When HIMgS (P6$_{3}$mc, hexagonal) is calculated with at 0 K, r2SCAN+rVV10, the largest clamped electro-optic coefficient is 3.85 pm/V, the largest n³r at constant strain is 27.0 pm/V and the maximum clamped electro-optic figure of merit n³r/ε (ε along the field) is 5.47 pm/V.